- orthorhombic ZnIn2Se2S2 [Cmm2, No. 35]: DFT-r2SCAN unit cell volume (Z = 2) 358.4 Å³, volume per atom 25.60 Å³
- monoclinic Ca2LaScCu2Se6 [Pm, No. 6]: DFT-HSE06 unit cell volume (12 atoms) 290.2 Å³